First-principles data

K3SbCl6 (space group Fm-3m) by DFT (r2SCAN) → cell volume V 1370 Å³, number of atoms in the cell 40
Ru2NiAl3 (space group P4/mmm) by DFT (PBEsol) → cell volume V 76.48 Å³, number of formula units Z 1, volume per atom 12.75 Å³
Pt2IrTi (space group P4/mmm) by SCAN → cell volume V 56.83 Å³, number of atoms in the cell 4, volume per atom 14.21 Å³
GaCrIrO6 (space group P42nm) by DFT (r2SCAN) → cell volume V (18 atoms) 180.9 Å³, volume per atom 10.05 Å³
Sn2GeSi5 (space group Ima2) by hybrid DFT (HSE06) → cell volume V (32 atoms) 761.6 Å³, volume per atom 23.80 Å³
Heusler InPd2Tb by DFT (r2SCAN) → cell volume V (16 atoms) 308.8 Å³, volume per atom 19.30 Å³
CdAgNaS2 (space group P3m1) by DFT (PBEsol) → cell volume V (Z = 1) 106.2 Å³
OsGe (space group P213) by TPSS → cell volume V (Z = 4) 116.1 Å³
Se6Br2 (space group C2) by r2SCAN+rVV10 → cell volume V 456.3 Å³, number of formula units Z 2, volume per atom 28.52 Å³
SnNiNb6 (space group Pm-3) by DFT (r2SCAN) → cell volume V (Z = 1) 140.1 Å³, volume per atom 17.51 Å³
Zr3Ge3N8 (space group R-3m) by PET-OMAD-S (machine-learned potential) → cell volume V (hexagonal axes, Z = 3) 496.5 Å³
Ba2RhPd (space group R3m) by r2SCAN+rVV10 → cell volume V (hexagonal axes, 12 atoms) 441.9 Å³, volume per atom 36.82 Å³
Zr2HfN (space group Cmc21) by DFT (r2SCAN) → cell volume V 285.9 Å³, number of atoms in the cell 16
Hf3Zr3PtLi (space group R3) by HSE12s+SOC → cell volume V (hexagonal axes) 492.8 Å³, number of formula units Z 3
rocksalt thallium(I) chloride (space group Fm-3m) by PET-MAD-S 1.6 (machine-learned potential) → cell volume V 266.8 Å³, number of atoms in the cell 8
IrLaAs (space group I41md) by DFT (r2SCAN) → cell volume V (Z = 4) 265.8 Å³
Sr3Cu2In4 (space group C2/m) by DFT (PBEsol) → cell volume V 470.3 Å³, number of atoms in the cell 18
Ti4Al3Ru (space group Im-3m) by PET-OMat-S (machine-learned potential) → cell volume V 252.0 Å³, number of atoms in the cell 16, volume per atom 15.75 Å³
CdRb2Cs2P2 (space group R-3m) by r2SCAN+rVV10 → cell volume V (hexagonal axes) 878.2 Å³, number of formula units Z 3
NbTaMg4N6 (space group C2) by r2SCAN+rVV10 → cell volume V 292.3 Å³, number of formula units Z 2, volume per atom 12.18 Å³
VRb2I4Cl2 (space group C2/m) by r2SCAN+U+rVV10 → cell volume V 630.9 Å³, number of formula units Z 2
Cu2OSe (space group P3m1) by MACE-MPA-0 (machine-learned potential) → cell volume V (12 atoms) 182.8 Å³
AlInAu3 (space group P21/m) by DFT (PBEsol) → cell volume V 185.6 Å³, number of formula units Z 2
Ta3TiO6 (space group R-3) by r2SCAN+U → cell volume V (hexagonal axes, 60 atoms) 781.8 Å³
calcium indium sulfide (CaIn2S4) (space group R3m) by r2SCAN+D3(BJ) → cell volume V (hexagonal axes, Z = 3) 532.1 Å³, volume per atom 25.34 Å³
Y6Ge3SeS2 (space group C2/m) by PET-OMAD-S (machine-learned potential) → cell volume V 553.8 Å³, number of atoms in the cell 24
TaFe2MgO6 (space group R3) by DFT (PBEsol) (remark: not the ground state) → cell volume V (hexagonal axes) 320.9 Å³, number of atoms in the cell 30
Sc(IO3)3 (space group P63) by DFT (r2SCAN) → cell volume V 414.7 Å³, number of atoms in the cell 26
Nb2NiS5 (space group Cmcm) by PBE+D3(BJ) → cell volume V 598.5 Å³, number of atoms in the cell 32
ZrHf3Cl8 (space group R3m) by HSE06+D3 → cell volume V (hexagonal axes) 759.5 Å³, number of formula units Z 3
TiHf4N4 (space group I4/m) by DFT (r2SCAN) → cell volume V (18 atoms) 224.1 Å³, volume per atom 12.45 Å³
P9Se4S2 (space group P-1) by PET-OMAD-S (machine-learned potential) → cell volume V (Z = 1) 310.6 Å³